Calculated properties

crystal  space group  theory  result
InSn₄Se₅ (indium tin selenide)  Immm, orthorhombic  r2SCAN+rVV10  volume of the unit cell (20 atoms) 528.8 Å³
Zr4CB3  P2/m  DFT-PBEsol  unit cell volume (Z = 1) 111.1 Å³; volume per atom 13.88 Å³
trirutile Li₂TiF₆  -  r2SCAN+U  conventional cell volume 189.9 Å³; number of atoms in the cell 18
hexagonal Pd₂Si  -  SevenNet-0 (machine-learned potential)  cell volume 131.5 Å³; number of formula units Z 3
Hf-Ni compound HfNi₇  P6̄m2, hexagonal  DFT-PBEsol  volume of the unit cell 91.34 Å³; number of atoms in the cell 8
Ca2ZnWO6  R3  DFT-HSE06  cell volume V (hexagonal axes, 30 atoms) 359.4 Å³
C15 LaPt₂  -  PET-MAD (a learned potential that was trained on r2SCAN), at its own relaxed structure and not DFT's  unit cell volume 480.7 Å³; number of formula units Z 8
B₅P₂AsSb₂  R3m, rhombohedral  MACE-MPA-0 (machine-learned potential)  cell volume (hexagonal axes, 30 atoms) 444.7 Å³; volume per atom 14.82 Å³
La₂PbTiO₆ (lanthanum lead titanium oxide)  P4/mmm, tetragonal  DFT-r2SCAN  cell volume V 144.2 Å³; number of atoms in the cell 10; volume per atom 14.42 Å³
Na₃CaCrRe₃B₈P₁₆  R3m, rhombohedral  DFT-HSE06  unit cell volume (hexagonal axes, Z = 3) 1358 Å³
Cs-Pt compound Cs₂Pt  Fm3̄m, cubic  DFT-r2SCAN  cell volume V (12 atoms) 541.5 Å³
CuIn₂Cl₄ (copper indium chloride)  C2/m, monoclinic  rVV10  conventional cell volume (Z = 2) 354.7 Å³; volume per atom 25.34 Å³